DFT results

| crystal | space group | method | result |
|---|---|---|---|
| hexagonal Nb5Si3B | P63/mcm, #193 | r2SCAN | unit-cell volume (18 atoms) 266.0 Å³ |
| hexagonal SrHgAs | P-6m2, #187 | LDA | cell volume 76.70 Å³; number of atoms in the cell 3 |
| tetragonal KRbNa2Se2 | P4mm, #99 | PBEsol | volume of the unit cell 177.0 Å³; number of formula units Z 1; volume per atom 29.50 Å³ |
| hexagonal Ti2Rh2GaAl | P-6m2, #187 | r2SCAN | volume of the unit cell (6 atoms) 87.41 Å³ |
| tetragonal CrNi2Pd | P4/mmm, #123 | MACE-MPA-0 (machine-learned potential) | volume of the conventional unit cell 50.79 Å³; number of formula units Z 1; volume per atom 12.70 Å³ |
| TiNb3Si8 | Cm | r2SCAN | volume of the unit cell (Z = 2) 355.3 Å³ |
| body-centered cubic Li | - | PET-OMat-S (machine-learned potential) | unit cell volume (2 atoms) 40.31 Å³ |
| triclinic Hf3STe3Se2 | P1, #1 | rVV10 | unit-cell volume (9 atoms) 257.2 Å³ |
| rock-salt TiN | Fm-3m | PBE | unit cell volume (8 atoms) 76.60 Å³ |
| rhombohedral Li3RhAl4 | R3m, #160 | r2SCAN | unit cell volume (hexagonal axes) 347.3 Å³; number of atoms in the cell 24; volume per atom 14.47 Å³ |
| orthorhombic BaAl2S4 | Cccm, #66 | r2SCAN | unit cell volume (Z = 4) 722.5 Å³ |
| orthorhombic CsGeIBr2 | Amm2, #38 | r2SCAN+rVV10 | unit cell volume 372.8 Å³; number of atoms in the cell 10; volume per atom 37.28 Å³ |
| monoclinic Bi4As2SeS3 | Cm, #8 | PBEsol0 | unit cell volume (20 atoms) 507.9 Å³; volume per atom 25.39 Å³ |
| Pd2Co3 | I4/mmm | r2SCAN | conventional cell volume (10 atoms) 125.6 Å³ |
| hexagonal V4InC3 | P63/mmc, #194 | PET-OMAD-S (machine-learned potential) | cell volume V (Z = 2) 172.7 Å³ |
| Al2SeS | P2/m | BLYP+D3(BJ) | cell volume 181.8 Å³; number of formula units Z 2 |
| rhombohedral BaScGa2O6 | R-3, #148 | OFR2 | conventional cell volume (hexagonal axes) 443.5 Å³; number of formula units Z 3; volume per atom 14.78 Å³ |
| orthorhombic SrAgGe | Pnma, #62 | PBE | volume of the conventional unit cell (Z = 4) 295.4 Å³ |
| tetragonal HfTa3Te2 | P4mm, #99 | r2SCAN+rVV10 | conventional cell volume (Z = 1) 132.8 Å³ |
| monoclinic MgCdHgZnS4 | Pm, #6 | PBEsol | volume of the conventional unit cell 182.5 Å³; number of formula units Z 1; volume per atom 22.82 Å³ |
| orthorhombic Ca2CdBi2 | Cmc21, #36 | HSE06 | unit-cell volume (Z = 4) 630.3 Å³; volume per atom 31.52 Å³ |
| tetragonal BeNaAgSiSe4 | I-4, #82 | r2SCAN | unit cell volume (Z = 2) 367.1 Å³ |
| tetragonal CaCo2N2 | I4/mcm, #140 | HSEsol | cell volume (20 atoms) 263.6 Å³ |
| rhombohedral ordered PbGe0.5Sn0.5 | R-3m, #166 | LDA | conventional cell volume (hexagonal axes, 24 atoms) 771.8 Å³ |
| trigonal WSiC2 | P3m1, #156 | LDA | conventional cell volume 90.90 Å³; number of formula units Z 2 |
| Pt4Cu5 | I4/mmm | MEAM (force field) | unit cell volume 240.7 Å³; number of atoms in the cell 18 |
| orthorhombic Eu3RhB4 | Immm, #71 | PBE+U | volume of the conventional unit cell 309.4 Å³; number of formula units Z 2 |
| rhombohedral Ta2Nb2C3 | R3m, #160 | r2SCAN+rVV10 | unit cell volume (hexagonal axes) 258.8 Å³; number of atoms in the cell 21 |
| trigonal Cd2SeTe | P3m1, #156 | PET-OMat-S (machine-learned potential) | volume of the unit cell 132.2 Å³; number of formula units Z 1 |
| cubic SrSnO3 | Pm-3m | PET-OMAD-S (machine-learned potential) | volume of the unit cell 66.86 Å³; number of formula units Z 1 |
| BiB2AsO6 | P1 | r2SCAN | conventional cell volume (10 atoms) 129.6 Å³ |
| LaGeSi | P63/mmc | PBEsol | unit cell volume 132.7 Å³; number of formula units Z 2 |